Computed values

SrRhAs [P63/mmc]; GAM; unit cell volume: 145.4 Å³; number of atoms in the cell: 6; volume per atom: 24.24 Å³
trigonal Co₃Fe₂Ge [P3̄m1, #164]; DFT (r2SCAN); unit cell volume: 69.54 Å³; number of atoms in the cell: 6